Cs3Y2PuSe6 in C2/m; HSE; calculated least direct gap: 2.75 eV
LaCe2UO8 in Pmmm; r²SCAN+U shifted to the HSE06 gap; refractive index at 589 nm (along a): 2.37; refractive index at 589 nm (along b): 2.50; refractive index at 589 nm (along c): 2.53
tetragonal SrRhIrGe2 in P4/nmm, No. 129; r²SCAN; states at Fermi level with spin-orbit coupling: 0.43 per eV per atom
Ti2Ir3Al in Cmmm; r²SCAN; wavelength (dip in reflectance): 720 nm; reflectance (dip in reflectance): 44 %
trigonal AcAlWO6 in P-31c, No. 163; r²SCAN; electrons per atom (filled shells, Al 3p): 0.6; band centre from the valence band top (filled shells, Al 3p): -3.66 eV; electrons per atom (filled shells, Ac 6d): 0.9; band centre from the valence band top (filled shells, Ac 6d): -2.74 eV; electrons per atom (filled shells, Ac 5f): 0.4; band centre from the valence band top (filled shells, Ac 5f): -2.06 eV
PtSi(110) contact on Si0.5Ge0.5(111) with Al at the Ge or Si site of the interface, at a coverage of 1.25 × 10¹⁴ atoms cm⁻²; r²SCAN (remark: the Fermi level reaches a band edge; an idealized interface; this method failed its lab check); electron barrier: 0.66 eV; hole barrier: -0.07 eV
orthorhombic Zr3Zn2Ga in Cmmm, No. 65; r²SCAN; states at the Fermi level per eV per atom of its element (Zr 4d): 1.00; states at the Fermi level per eV per atom of its element (Zn 3d): 0.010; states at the Fermi level per eV per atom of its element (Ga 4s): 0.012; states at the Fermi level per eV per atom of its element (Ga 4p): 0.26
La2FeAlO6 in I4/m, +3% biaxial strain in the (001) plane, other dimensions held; HSE (remark: not the ground state; doubtful: two programs disagree under PBEsol); largest spin moment on one atom: 4.153 μB; energy relative to the unstrained cell: 24.80 meV/atom
rhombohedral Ga2S3 in R-3m, No. 166; r²SCAN+rVV10; hole mass (in the ab plane): 2.9 m_e; hole mass (along c): 0.36 m_e
Rb3LiPu2Se6 in C2/m; r²SCAN+rVV10; volume: 30.3 Å³ per atom
tetragonal Ag5(PO4)Se in P4/nmm, No. 129; r²SCAN shifted to the HSE06 gap; calculated onset above band gap: 0.37 eV; onset of direct absorption at 10 per μm: 2.77 eV; direct absorption at 589 nm: 4.1 per μm; efficiency of an ideal solar cell 0.5 μm thick by direct absorption: 20.5 %
Zr3BeAlC4 in R3m; r²SCAN+rVV10; least plasma energy over polarisations: 1.92 eV; ratio of the second-greatest to the greatest of the three principal plasma energies: 1; share of sunlight that a flat surface absorbs: 57 %; transmittance of daylight through a film 10 nm thick: 51 %; plasmonic quality −ε1/ε2 at 633 nm: 0.00; reflectance at 633 nm: 37 %
triclinic C16H17BrN2O4 in P-1, No. 2; r²SCAN+SOC; valence spin splitting: 0.00 meV; valence spin splitting coefficient α: 0.00 eV Å; conduction spin splitting: 0.00 meV; conduction spin splitting coefficient α: 0.00 eV Å
trigonal LiSrZnF6 in P312, No. 149; PET-MAD-S 1.6 (machine-learned potential); formation energy: -2.97 eV per atom
rhombohedral Tl3Dy3PaS8 in R-3m, No. 166; r²SCAN+rVV10; net moment without 4f moments: 1 μB per formula unit; magnetisation without 4f moments: 0.028 T
diamond cubic Si in Fd-3m, No. 227, substitutional N; r²SCAN with HSE06 band edges (remark: further charges may be stable); transition level above valence band (0/-1): 0.93 eV; transition level below conduction band (0/-1): 0.22 eV
Fr2YbAgBr6 in Fm-3m; HSE; calculated least direct gap: 2.04 eV
cubic TeSnO4 in P2_13, No. 198; r²SCAN; volume: 17.0 Å³ per atom
Ti4C3N in R-3m; LDA; bulk modulus: 292 GPa
Sr3MgGe2 in Ibam, at 600 K; r²SCAN; lattice thermal conductivity (a): 0.91 W/(m K); lattice thermal conductivity (b): 0.86 W/(m K); lattice thermal conductivity (c): 0.86 W/(m K)
(10-11)-oriented hexagonal TbMn6Sn6 surface in P6/mmm, No. 191, terminated by 2 Sn over 3 Mn; r²SCAN (remark: 4f moments left out); moment within spheres of topmost atoms (Mn): 4.09 μB
tetragonal Zr5Rh in P4/mmm, No. 123; r²SCAN; interband ε2 (0.5 eV): 111; interband ε2 (0.75 eV): 78; interband ε2 (1 eV): 43; interband ε2 (1.25 eV): 29; interband ε2 (1.5 eV): 24; interband ε2 (2 eV): 22
rhombohedral Ga2Hf5N3 in R-3m, No. 166; r²SCAN; states at the Fermi level: 0.30 per eV per atom
monoclinic LiBa2ReN4 in P2_1/m, No. 11, native N interstitial; r²SCAN with HSE06 band edges; zero phonon line (electron capture at charge +1): 1.54 eV; relaxation energy (electron capture at charge +1): 0.65 eV; mean phonon energy (electron capture at charge +1): 92 meV; classical barrier to nonradiative capture (electron capture at charge +1): 0.31 eV; emission peak if radiative (electron capture at charge +1): 0.89 eV; emission width at 300 K (electron capture at charge +1): 0.59 eV